Compound & Symmetry & Case & Functional & Result & expt. \\
\hline
Ag$_3$Cu$_2$In & No. 187 & - & DFT (r2SCAN) & a-axis lattice constant 2.930 Å; lattice parameter c 13.24 Å; density 9.541 g/cm³; mean nearest-neighbor separation 2.734 Å & - \\
Fe3P & I-4 & - & optB86b-vdW & a-axis lattice constant 8.979 Å; lattice parameter c 4.349 Å & a = 9.107, c = 4.46 Å (tetragonal) \\
ordered GeS$_{1.5}$Se$_{0.5}$ & No. 8 & - & r2SCAN+D3(BJ) & a-axis lattice constant 10.77 Å; b 5.921 Å; lattice parameter c 6.032 Å; density 3.306 g/cm³; mean nearest-neighbor separation 2.252 Å; lattice parameter β (conventional cell) 123.2 deg & - \\
Mg$_2$O$_4$Pd & No. 65 & - & DFT (r2SCAN) & a-axis lattice constant 5.951 Å; b 8.486 Å; lattice parameter c 3.001 Å; density 4.799 g/cm³; mean nearest-neighbor separation 2.036 Å & - \\
BClSe & No. 38 & under uniaxial strain of -1% in the [010] direction & HSE06+D3 & a-axis lattice constant 3.203 Å; b 7.490 Å; lattice parameter c 6.516 Å; density 2.661 g/cm³; mean nearest-neighbor separation 1.799 Å; d$_{min}$(Se–first shell) 1.960 Å & - \\
ordered Mg$_{0.25}$Zn$_{0.75}$O & No. 6 & under uniaxial strain of -0.75% in the [001] direction & DFT (PBEsol) & a-axis lattice constant 5.204 Å; b 3.267 Å; lattice parameter c 5.567 Å; density 4.990 g/cm³; mean nearest-neighbor separation 1.969 Å; d$_{min}$(O–first shell) 1.959 Å & - \\
B$_2$CRh$_2$Th & No. 139 & S$_\text{B}$, 1 out of 10 & DFT (r2SCAN) & a-axis lattice constant 3.856 Å; lattice parameter c 10.45 Å; d$_{avg}$ (doped site to nearest atom) 1.664 Å; relative variation of the volume per atom 1.760 % & - \\
orthorhombic BaAu$_2$GeTe$_4$ & I222, #23 & - & hybrid DFT (HSE06) & a-axis lattice constant 7.218 Å; b 8.575 Å; lattice parameter c 8.878 Å; density 6.735 g/cm³; mean nearest-neighbor separation 2.731 Å; minimum atomic pair distance r$_{min}$ 2.603 Å & - \\
AgO$_4$PZn & No. 82 & +1.6% equibiaxial strain in (001) & DFT (r2SCAN) & a-axis lattice constant 5.223 Å; lattice parameter c 7.310 Å; density 4.467 g/cm³; mean nearest-neighbor separation 1.723 Å; d$_{min}$(Zn–first shell) 1.950 Å; longest Zn–X distance (X = first-shell neighbor) 1.950 Å & - \\
ordered Ba$_{0.75}$Ca$_{0.25}$Te & No. 13 & - & DFT (r2SCAN) & a-axis lattice constant 8.458 Å; b 9.776 Å; lattice parameter c 8.450 Å & - \\
Cl$_2$Cs$_2$F$_4$Ti & No. 12 & +1.6% equibiaxial strain in (001) & DFT (PBEsol) & a-axis lattice constant 11.43 Å; b 6.962 Å; lattice parameter c 7.099 Å; density 3.165 g/cm³; mean nearest-neighbor separation 2.250 Å; d$_{min}$(F–first shell) 1.855 Å & - \\
InScTe$_3$ & No. 36 & - & r2SCAN+D3(BJ) & a-axis lattice constant 4.286 Å; b 21.84 Å; lattice parameter c 7.066 Å; density 5.450 g/cm³; mean nearest-neighbor separation 2.806 Å & - \\